Simulation summary

CsGa3 (I-4m2)
functional: r2SCAN meta-GGA
largest shear thickness coupling k2: 0.4 %
largest clamped film e31f: 0.21 C/m²
largest harvesting figure: 0.15 GPa

Cd2TeSe (R3m)
functional: r2SCAN+rVV10 and r2SCAN
largest shear thickness coupling k2: 1.0 %
largest clamped film e31f: 0.16 C/m²
largest harvesting figure: 0.3 GPa

monoclinic Zn$_{3}$SeS$_{2}$ (Cc, #9)
functional: r2SCAN meta-GGA
largest shear thickness coupling k2: 0.2 %
largest clamped film e31f: 0.08 C/m²
largest harvesting figure: 0.1 GPa

rhombohedral SrBiO$_{3}$ (R3, #146)
functional: r2SCAN meta-GGA
largest shear thickness coupling k2: 14.0 %
largest clamped film e31f: 1.91 C/m²
largest harvesting figure: 14.9 GPa

orthorhombic NaGe$_{3}$P$_{3}$ (Pmc2$_{1}$, #26)
functional: r2SCAN meta-GGA
largest shear thickness coupling k2: 2.6 %
largest clamped film e31f: 0.30 C/m²
largest harvesting figure: 0.93 GPa

MgCd4O5 (I-4)
functional: r2SCAN meta-GGA
largest shear thickness coupling k2: 19.9 %
largest clamped film e31f: 1.08 C/m²
largest harvesting figure: 12.4 GPa

orthorhombic Ca$_{2}$MgAs$_{2}$ (Cmc2$_{1}$, #36)
functional: r2SCAN+rVV10 and r2SCAN
largest shear thickness coupling k2: 6.1 %
largest clamped film e31f: 0.69 C/m²
largest harvesting figure: 3.4 GPa

triclinic AgIn$_{3}$Se$_{5}$ (P1, #1)
functional: r2SCAN+rVV10 and r2SCAN
largest shear thickness coupling k2: 3.0 %
largest clamped film e31f: 0.26 C/m²
largest harvesting figure: 0.72 GPa

nchwaningite (Mn$_{2}$SiO$_{3}$(OH)$_{2}$·H$_{2}$O)
functional: r2SCAN+U+rVV10 and HSE06
largest shear thickness coupling k2: 2.0 %
largest clamped film e31f: 0.27 C/m²
largest harvesting figure: 1.0 GPa

tetragonal MgHfWO$_{6}$ (P4$_{2}$nm, #102)
functional: r2SCAN meta-GGA
largest shear thickness coupling k2: 0.1 %
largest clamped film e31f: 0.13 C/m²
largest harvesting figure: 0.07 GPa

orthorhombic PbB$_{5}$O$_{7}$F$_{3}$ (Cmc2$_{1}$, #36)
functional: r2SCAN meta-GGA
largest shear thickness coupling k2: 5.0 %
largest clamped film e31f: 0.38 C/m²
largest harvesting figure: 1.9 GPa

rhombohedral MnIn$_{2}$HfO$_{6}$ (R3, #146)
functional: r2SCAN+U and HSE06
largest shear thickness coupling k2: 2.2 %
largest clamped film e31f: 0.57 C/m²
largest harvesting figure: 2.6 GPa

tetragonal BiMgO$_{2}$F (P4mm, #99)
functional: r2SCAN meta-GGA
largest shear thickness coupling k2: 18.7 %
largest clamped film e31f: 0.76 C/m²
largest harvesting figure: 7.6 GPa

MgHgSi2As4 (I-4)
functional: r2SCAN meta-GGA
largest shear thickness coupling k2: 0.4 %
largest clamped film e31f: 0.20 C/m²
largest harvesting figure: 0.3 GPa

rhombohedral Mg$_{2}$InNbO$_{6}$ (R3, #146)
functional: r2SCAN meta-GGA
largest shear thickness coupling k2: 8.1 %
largest clamped film e31f: 1.13 C/m²
largest harvesting figure: 8.6 GPa

hexagonal Nd$_{3}$CuSiS$_{7}$ (P6$_{3}$, #173)
functional: r2SCAN meta-GGA
largest shear thickness coupling k2: 4.8 %
largest clamped film e31f: 0.72 C/m²
largest harvesting figure: 3.7 GPa